GAM run on potassium silver phosphide K3Ag3P2 (No. 166) finished: average high-frequency dielectric constant = 6.541, mean long-wavelength refractive index = 2.558
r2SCAN run on Li2BrClF8 (P-4) finished: average high-frequency dielectric constant = 2.275, mean long-wavelength refractive index = 1.508, Δn (ne − no) = -0.287
PBEsol run on cesium sodium potassium iodide CsNaK4I6 (No. 12) finished: average high-frequency dielectric constant = 3.034, mean long-wavelength refractive index = 1.742
r2SCAN run on Mg3Sb2O8 (No. 166) finished: average high-frequency dielectric constant = 3.434, mean long-wavelength refractive index = 1.853